At the r2SCAN meta-GGA level, Ca2Sb2O7 (space group C2/m) shows a mean Sb-site bond distance (CN = 4) of 1.895 Å.